Simulation summary

Crystal	Theory	Remark	Result
a-HfSiO4/Ru3W interface	r2SCAN	a learned potential made the glass	work function of the separated electrode 4.330 eV; unrelaxed W_sep 1.228 J/m^2
Be3Tl on amorphous ZrO2	r2SCAN	a learned potential made the glass	work function of the separated electrode 4.109 eV; unrelaxed W_sep 2.564 J/m^2
a-Al2O3/crystalline AgTa interface, with 7 interfacial O atoms per nm²	r2SCAN	a learned potential made the glass	work function of the separated electrode 4.920 eV; unrelaxed W_sep 2.639 J/m^2
Mg3Ca on amorphous HfSiO4	r2SCAN	a learned potential made the glass	work function of the separated electrode 2.85 eV
a-Al2O3/crystalline Ta3HfN4 interface, with 2 interfacial O atoms per nm²	r2SCAN	a learned potential made the glass	work function of the separated electrode 5.541 eV; unrelaxed W_sep 1.591 J/m^2
a-HfO2/crystalline Mo3TaN4 interface, with 4.5 interfacial O atoms per nm²	r2SCAN	a learned potential made the glass	work function of the separated electrode 5.986 eV
a-HfO2/largely disordered AlZr interface, with 7 interfacial O atoms per nm²	r2SCAN	a learned potential made the glass	work function of the separated electrode 3.718 eV
a-HfO2/crystalline Ir3Mo interface, with 4.5 interfacial O atoms per nm²	r2SCAN	a learned potential made the glass	work function of the separated electrode 5.890 eV; unrelaxed W_sep 2.386 J/m^2
a-HfO2/crystalline NbTaC2 interface, with 7 interfacial O atoms per nm²	r2SCAN	a learned potential made the glass	work function of the separated electrode 5.375 eV
a-ZrO2/largely disordered AlMg interface, with 4.5 interfacial O atoms per nm²	r2SCAN	a learned potential made the glass	work function of the separated electrode 3.790 eV
a-Al2O3/crystalline NbWC2 interface, with 7 interfacial O atoms per nm²	r2SCAN	a learned potential made the glass	work function of the separated electrode 5.400 eV
Ni3Zn on amorphous ZrO2	r2SCAN	a learned potential made the glass	work function of the separated electrode 4.30 eV; unrelaxed W_sep 1.64 J/m^2